compound; symmetry; case; method; remark; result
SnAu3Sr3; C2/m; -; r2SCAN; -; "first-neighbor distance r(Au–Sn) 2.74 Å; Au–Au nearest-neighbor distance 2.89 Å; first-neighbor distance r(Sr–Au) 3.29 Å"
Sn2PtY6; P-62m; -; r2SCAN; -; E_f -0.81 eV per atom
CrNiTe4; C2/m; -; r2SCAN; -; E_f -0.27 eV per atom
TiTaCr4; F-43m; Zr substituting for Ti, 1 in 4; PBEsol; -; density of states within about 0.4 eV of the Fermi energy 0.782 states/eV per atom
BaGe2P2; P42mc; holes; r²SCAN+SOC; The undoped crystal's own electrons and holes change the coefficient by 10 μV/K or more up to 10¹⁸ per cm³ at 900 K, and the second set's often at heavier doping and lower temperature too. Those values hang on the gap, and on giving electrons and holes the same relaxation time. r2SCAN usually makes a gap too narrow. HSE06 gives these bands a gap of 1.25 eV; "absolute Seebeck coefficient S(T = 600 K) at doping level N = 1e+18 cm⁻³ 458 uV/K; absolute Seebeck coefficient S(T = 600 K) at doping level N = 1e+19 cm⁻³ 266 uV/K; absolute Seebeck coefficient S(T = 600 K) at doping level N = 1e+20 cm⁻³ 112 uV/K; absolute Seebeck coefficient S(T = 600 K) at doping level N = 1e+21 cm⁻³ 69 uV/K"
C9H10O2; P21; -; r²SCAN+rVV10; -; "G-modulus 5.6 GPa; E-modulus 14.5 GPa; Poisson's ratio 0.30; ρ 1.35 g cm⁻³; inverse volume compressibility 12.2 GPa; universal anisotropy 1.2"
Nb4MoSi3; I4/mcm; -; r2SCAN; -; "stiffness matrix element C11 393 GPa; stiffness matrix element C12 146 GPa; stiffness matrix element C13 116 GPa; stiffness matrix element C33 383 GPa; stiffness matrix element C44 95.0 GPa; stiffness matrix element C66 138 GPa"
Fe2BaO4; Cmc21; -; r²SCAN+U with independent particles and r²SCAN+U's gap, at long wavelengths; -; "static birefringence Δn (IPA) 0.014; index of refraction n(λ → ∞) at the independent-particle level 2.05"
MgHg3SSe3; P3m1; -; PET-OMat-S (machine-learned potential); -; "elastic constant C44 13.13 GPa; Voigt-Reuss-Hill Poisson ratio ν_VRH 0.347; longitudinal acoustic velocity (polycrystalline average) 3.144 km s⁻¹; isotropic aggregate VS 1.520 km s⁻¹; ΘD (elastic) 165.8 K"
ZnMg5Se2Te4; P3m1; -; PBEsol; without LO-TO splitting; highest Γ-point phonon frequency 315 cm⁻¹
(0001)-oriented SnNiTeO6 surface; P-31c; top layer a half layer of NiTe, then 3 O, from the bulk band edges; HSE06; -; surface ionisation energy 7.75 eV
FeMnCl5; C2/c; -; r²SCAN+U+rVV10; -; "convex hull distance ΔE_hull 70 meV atom⁻¹; ρ 2.64 g cm⁻³"